First-principles data

Compound	Space group	Case	Functional	Remark	Result
CuBa₂F₆(110) slab	Cmce	F-terminated, with Ba beneath, from the bulk band edges	r²SCAN	-	surface ionisation energy 5.2 eV
Zn₈Ni₄Hf	I4/mmm	-	r²SCAN	-	interband ε2 at 3 eV 14; interband ε2 at 5 eV 6.8
NiZr₄P	P4/mcc	-	r²SCAN	-	magnitude of CQ(Ni) 11.1 MHz; max. NQR freq. (Ni) 5.53 MHz; zz component of the P electric-field-gradient tensor in its principal axis system 7.94 ×10²¹ V/m²; EFG asymmetry (P) 0.00
ZrSiO4	I41/amd	Al on Zr's site, in the growth that favours it most	r²SCAN with HSE06 band edges	-	formation energy (charge +1, Fermi level at VBM) 3.17 eV; formation energy (charge 0, Fermi level at VBM) 3.66 eV; formation energy (charge -1, Fermi level at VBM) 4.92 eV
ErCu3Fe4O12	Im-3	-	r²SCAN+U shifted to the HSE06 gap	-	α_dir(589 nm) 4.0 per μm; theoretical maximum power conversion efficiency of a 0.5 μm thick solar cell from direct absorption 21.7 %
TlK	P6₃/mmc	-	r²SCAN + spin-orbit coupling	The undoped crystal's own electrons and holes change the coefficient by 10 μV/K or more up to 10²⁰ per cm³ at 300 K, up to 10²⁰ at 600 K and up to 10²⁰ at 900 K, and the second set's often at heavier doping and lower temperature too. Those values, of which some even have their sign reversed, hang on the overlap, and on giving electrons and holes the same relaxation time. r2SCAN can close a real gap	300 K intrinsic carrier concentration 1.7e+19 cm^-3; 600 K intrinsic carrier concentration 6e+19 cm^-3; 900 K intrinsic carrier concentration 1.4e+20 cm^-3
I4/mmm TiAl3(112) on Fm-3m Cs2PbCl6(100)	-	-	r²SCAN+rVV10	-	shortest film–substrate distance 2.26 angstrom; interfacial dipole energy -0.68 eV
Zn₂BaSi₂O₇	Cmcm	Ni replacing Zn	HSE06	-	(+1/0) CTL above the VBM 1.00 eV; (+1/0) CTL below the CBM 4.27 eV; (0/−1) CTL above the VBM 4.81 eV; (0/−1) CTL below the CBM 0.46 eV
arsenic selenide	P1̄	n-type carriers	r²SCAN + spin-orbit coupling	-	Seebeck coefficient at 900 K and a carrier concentration of 1e+18 cm⁻³ -662 uV/K; Seebeck coefficient at 900 K and a carrier concentration of 1e+19 cm⁻³ -465 uV/K; Seebeck coefficient at 900 K and a carrier concentration of 1e+20 cm⁻³ -270 uV/K; Seebeck coefficient at 900 K and a carrier concentration of 1e+21 cm⁻³ -97 uV/K
Ni₃O₅B	P2/m	-	r²SCAN+U	-	stiffness matrix element C11 370 GPa; stiffness matrix element C12 135 GPa; stiffness matrix element C13 131 GPa; stiffness matrix element C22 275 GPa; stiffness matrix element C23 106 GPa; stiffness matrix element C33 365 GPa
Bi₂Mg₂Li₄Se	P3̄m1	-	r²SCAN+rVV10	-	formation enthalpy -0.8 eV atom⁻¹
Cr₂LiP₃O₁₀	P2₁/m	-	r²SCAN+U	-	energy above the convex hull 64 meV/atom; density ρ 3.31 g/cm^3
PtRhV₂	P4/mmm	-	r²SCAN	-	total magnetic moment per atom 0.0 μB per atom
Cu₇LaO₁₂	Im3̄	Zn replacing Cu (6-fold site), 1 out of 14	r²SCAN	-	near-Fermi-level density of states (DOS, window half-width ≈ 0.4 eV) 0.352 states/eV per atom
WNb₄	I4/m	-	r²SCAN	-	near-Fermi-level density of states (DOS, window half-width ≈ 0.2 eV) 1.121 states/eV per atom
Sr3Ag2Fe2O5S2	I4/mmm	-	r²SCAN	-	magnitude of CQ(S) 11.3 MHz; max. NQR freq. (S) 5.66 MHz
CoFeLaGe₂	I4̄m2	-	r²SCAN	-	formation enthalpy -0.5 eV atom⁻¹
Rb2Ti(IO3)6	R-3	-	r²SCAN	-	magnitude of CQ(Ti) 1.11 MHz; max. NQR freq. (Ti) 0.237 MHz; zz component of the I electric-field-gradient tensor in its principal axis system -56.5 ×10²¹ V/m²; EFG asymmetry (I) 0.37; magnitude of CQ(I) 940 MHz; max. NQR freq. (I) 275 MHz
Ba8PtAgAu2	P2/m	-	r²SCAN	-	Au 5d PDOS per atom integrated over occupied states 9.8; centre of gravity of the occupied Au 5d states with respect to the Fermi energy -4.86 eV
Ag3MgCl8	C2/m	-	r²SCAN+rVV10	-	PDOS(EF) of silver 4d orbitals per eV per atom of Ag 0.51; PDOS(EF) of chlorine 3p orbitals per eV per atom of Cl 0.37
SnAu₃Sr₃	C2/m	-	r²SCAN	-	⟨V_Bader⟩(Sr) 21.1 Å3; ⟨V_Bader⟩(Au) 36.1 Å3; ⟨V_Bader⟩(Sn) 29.0 Å3
ReRb₂F₆	P3̄m1	-	r²SCAN	-	maximum integrated spin magnetization within an atomic sphere 1.47 Bohr magnetons
In₂YRbI₆	R3	-	r²SCAN	-	min. optical phonon freq. at Γ (imag. as negative) 25.51 cm^-1; mean clamped-ion dielectric constant 4.063; n_avg (long-wavelength limit, mean over directions) 2.016
PtScMg	Pnma	-	PBEsol	-	near-Fermi-level density of states (DOS, window half-width ≈ 0.4 eV) 0.638 states/eV per atom
Al₂PtCa	Cmcm	-	r²SCAN	-	theoretical VBM–CBM gap 0.0 eV
tetragonal MnF₂(101)/rhombohedral CuInO₂(011̄2) interface	-	-	r²SCAN+rVV10 with HSE06 band edges	-	valence band lineup (film measured from the substrate) -1.03 eV; conduction band lineup (film measured from the substrate) 2.10 eV
MnCo4In	F-43m	-	r²SCAN	-	shortest Co–Co bond length 2.38 angstrom; NN Co–In separation 2.81 angstrom; NN Mn–Co separation 2.81 angstrom
InPbF₇	Pmmn	-	HSE06+D3	-	theoretical VBM–CBM gap 4.7 eV
TcOsLi₄O₆	C2	-	r²SCAN	-	electron DOS effective mass 21 m_0; effective density of states in the conduction band at room temperature 2.4e+21 cm^-3; separation between the lowest conduction band and the next one of the same spin 0.34 eV; mh 27 m_0; mh* (DOS) 21 m_0; valence band effective density of states Nv at room temperature 2.5e+21 cm^-3
Fe₂GdGe₂	I4/mmm	-	r²SCAN	-	interband ε2 at 0.5 eV 21; interband ε2 at 0.75 eV 28; interband ε2 at 1 eV 27; interband ε2 at 1.25 eV 23; interband ε2 at 1.5 eV 24; interband ε2 at 2 eV 16
NbTa₄B₆	Cmmm	-	r²SCAN	-	PDOS(EF) of tantalum 5d orbitals per eV per atom of Ta 0.40; PDOS(EF) of niobium 4d orbitals per eV per atom of Nb 0.51; PDOS(EF) of boron 2p orbitals per eV per atom of B 0.061
Ca4Cu3Si	Pmm2	-	r²SCAN	-	N(EF) 0.50 per eV per atom